Computed values

Crystal  Symmetry  Method  Result
2H-MoTe2  P63/mmc  vdW-DF3-opt2  volume of the unit cell 151.1 Å³; number of atoms in the cell 6
In6P5Sb  Cm  PBEsol  volume of the unit cell 642.9 Å³; number of formula units Z 2
Al2ScLaO6  P4/mmm  PET-MAD-S 1.6 (machine-learned potential)  volume of the unit cell (Z = 1) 101.5 Å³
PuNpRa2O6  Fm-3m  r2SCAN  volume of the unit cell 706.8 Å³; number of atoms in the cell 40
NbKO3  R-3  PET-MAD-S 1.6 (machine-learned potential)  volume of the unit cell (hexagonal axes, 30 atoms) 456.2 Å³
VPt4S6Se4  P3m1  r2SCAN+rVV10  volume of the unit cell (15 atoms) 294.5 Å³
In2O3  Pbcn  r2SCAN+rVV10  volume of the unit cell 244.8 Å³; number of atoms in the cell 20
L12 GaFe3  Pm-3m  r2SCAN  volume of the unit cell 48.27 Å³; number of formula units Z 1; volume per atom 12.07 Å³
CdPbSrO2Br2  Cm  vdW-DF-C09  volume of the unit cell 311.6 Å³; number of atoms in the cell 14; volume per atom 22.26 Å³
LiNiBa2  R3m  HSE06  volume of the unit cell (hexagonal axes) 452.5 Å³; number of atoms in the cell 12
WHfN2  P-6m2  PET-MAD-S 1.6 (machine-learned potential)  volume of the unit cell (4 atoms) 42.44 Å³; volume per atom 10.61 Å³
Tl3Lu  Pm-3m  PET-OMAD-S (machine-learned potential)  volume of the unit cell (Z = 1) 101.2 Å³
OsOF3  Cmcm  r2SCAN+D3(BJ)  volume of the unit cell 232.3 Å³; number of atoms in the cell 20; volume per atom 11.62 Å³
CuSiPS  R3m  r2SCAN+rVV10  volume of the unit cell (hexagonal axes, 12 atoms) 210.5 Å³; volume per atom 17.54 Å³
AlBaGeF  P4/nmm  optB88-vdW  volume of the unit cell 178.1 Å³; number of atoms in the cell 8
Cd5Se3Te2  Immm  PBEsol  volume of the unit cell 483.3 Å³; number of atoms in the cell 20